Simulation summary

hexagonal WSi2 (P6222) / r²SCAN / unit-cell volume 120.0 Å³ / number of formula units Z 3
CoNiCu3 (R-3m) / r²SCAN / conventional cell volume (hexagonal axes, Z = 6) 332.4 Å³
NbW2Mo3C6 (P3m1) / GGA-PBE / volume of the unit cell 127.2 Å³ / number of atoms in the cell 12 / volume per atom 10.60 Å³
zinc phosphorus trisulfide (No. 148) / r2SCAN+rVV10 / unit-cell volume (hexagonal axes) 591.0 Å³ / number of atoms in the cell 30